First-principles data

1. RbBiO₃ [Pm-3m, No. 221]: r2SCAN cell volume 76.30 Å³, number of formula units Z 1